Calculated properties

We ran r²SCAN+rVV10 on monoclinic BaCuNpSe<sub>3</sub> (No. 11) and found that its magnetic moment on the neptunium atom is 3.70 Bohr magnetons.
We ran r2SCAN meta-GGA on Co4NiIr3 (C2/m) and found that its magnetic moment on the nickel atom is 0.81 Bohr magnetons.